Simulation summary

Q: What does DD-RSH-CAM give for AgMn2InTe4 (I-42m) (-0.75% biaxial strain in the (001) plane)?
A: The theoretical electronic band gap is 2.1 eV.

Q: What does HSE06+SOC give for valence-band holes in defect chalcopyrite zinc gallium selenide?
A: The S at carrier concentration 1e+18 cm⁻³ and T = 600 K is 632 μV/K, the S at carrier concentration 1e+19 cm⁻³ and T = 600 K is 435 μV/K, the S at carrier concentration 1e+20 cm⁻³ and T = 600 K is 246 μV/K and the S at carrier concentration 1e+21 cm⁻³ and T = 600 K is 102 μV/K.

Task: estimate the DFT (r2SCAN) result for Ca$_2$YbSbO$_6$ (Pc).
Answer: magnetisation μ$_{0M}$ 0.090 T

Q: What does hybrid DFT (HSE06) give for a defect pair of substitutional W on the Hf site and a Hf vacancy in ordered Hf$_{0.5}$Zr$_{0.5}$O$_2$ (Pc) (ordered alloy structure) (remark: some electrons of W_Hf–v_Hf(-7) may be the host's own; W_Hf–v_Hf(-7) may not be converged; W_Hf–v_Hf can rearrange into a lower defect; a level of W_Hf–v_Hf may be missing; shallow levels aren't counted)?
A: The minimum stable defect charge q is -7 e.